crystal & symmetry & method & result & observed \\
\hline
KNaSiF6 & P312 & r2SCAN & density ρ 2.50 g cm⁻³; cohesive energy 4.68 eV per atom & - \\
HfTaSi & Pnma, #62 & r2SCAN & density ρ 12.25 g cm⁻³; decomposition energy (negative if stable) -45 meV/atom; cohesive energy 7.07 eV per atom; total DOS at the Fermi energy 0.47 per eV per atom & - \\
Fe$_{2}$V$_{4}$O$_{13}$ & P-1, #2 & r2SCAN+U & density ρ 2.49 g cm⁻³ & Fe2V4O13 (phase not stated): density 3.12 g/cm³ (crystalline phase) \\
Pr$_{8}$Mn$_{7}$O$_{24}$ & P-1, #2 & r2SCAN+U & density ρ 6.76 g cm⁻³; total DOS at the Fermi energy 0.068 per eV per atom & - \\